compound  symmetry  theory  CIE L*  a* coordinate in CIELAB color space  b* value  colour coordinate C* (CIELAB)
Sc5ZrP6  C2/m  r2SCAN meta-GGA  71  -1  1  2
YScRuPd  F-43m  r2SCAN meta-GGA  75  6  6  8
NbPd12Zn3  P4/mmm  r2SCAN meta-GGA  84  -2  8  8
Hf3Pd4In2  P-3m1  r2SCAN meta-GGA  73  4  3  5
CaLa2YCo  P4/mmm  r2SCAN meta-GGA  78  0.00  -2  2
Cu5Zn2Si  I4/mmm  r2SCAN meta-GGA  84  -4  9  9
Sc2CoRh  P4/mmm  r2SCAN meta-GGA  71  2  -3  3
VRuRhGa  P4mm  r2SCAN meta-GGA  79  -1  -1  2